{"formula": "lanthanum disilicate", "sg": "C2/m, no. 12", "case": "on the lattice of La2Ti2O7", "xc": "r2SCAN+D3(BJ)-ATM", "lowest optical-branch frequency at the BZ center (negative for an imaginary mode) [cm^-1]": 56.38, "average high-frequency dielectric constant": 3.130, "long-wavelength refractive index n∞ averaged over polarisation directions": 1.769, "lab value": "unstrained La2Si2O7 (phase not stated): refractive index = 1.762 (at 589 nm, greatest principal value)"}
{"formula": "ZnY2C", "sg": "P63/mmc, no. 194", "xc": "DFT-PBEsol", "lowest optical-branch frequency at the BZ center (negative for an imaginary mode) [cm^-1]": 35.93}
{"formula": "Sn2PtCdO6", "sg": "Cmmm, no. 65", "case": "-1.5% uniaxial strain along [001]", "xc": "DFT-r2SCAN", "lowest optical-branch frequency at the BZ center (negative for an imaginary mode) [cm^-1]": 62.42}
{"formula": "AlIn2Sb3", "sg": "Cm, no. 8", "xc": "HSE12s", "lowest optical-branch frequency at the BZ center (negative for an imaginary mode) [cm^-1]": 41.88}
{"formula": "Ru3Al5", "sg": "Amm2", "xc": "MACE-MPA-0 (machine-learned potential)", "lowest optical-branch frequency at the BZ center (negative for an imaginary mode) [cm^-1]": 65.69}
{"formula": "Cu7Co", "sg": "Fm-3m, no. 225", "xc": "DFT-PBEsol", "remark": "not the ground state", "lowest optical-branch frequency at the BZ center (negative for an imaginary mode) [cm^-1]": 126.0}
{"formula": "AuNi", "sg": "P4/nmm, no. 129", "xc": "EAM (force field)", "remark": "doubtful: it relaxed to a cell whose proportions differ from the given one's by over 8%", "lowest optical-branch frequency at the BZ center (negative for an imaginary mode) [cm^-1]": 76.28}
{"formula": "AlSbSe3", "sg": "C2/m", "case": "on the lattice of AlAsSe3", "xc": "r2SCAN+D3(BJ)", "lowest optical-branch frequency at the BZ center (negative for an imaginary mode) [cm^-1]": 40.01}